Crystal, Space group, Method, Remark, Bulk modulus [GPa]
ordered Hg0.5Zn0.5Te0.25Se0.75, C2, r2SCAN+rVV10, -, 56
BaZnIn2Sn, I4mm, r2SCAN, -, 44
ordered Hf0.5Zr0.5Au, Pmmm, HISS, -, 140
La3YZr4O14, R-3m, r2SCAN, -, 171
indium arsenate (InAsO4), I41/amd, r2SCAN, -, 153
MnFe2Ni2, P4/mmm, PBEsol, doubtful: it relaxed to a cell whose proportions differ from the given one's by over 8%, 206
Ba2CuGe3, Fmmm, r2SCAN, -, 52
La2RuN3, Immm, r2SCAN, -, 159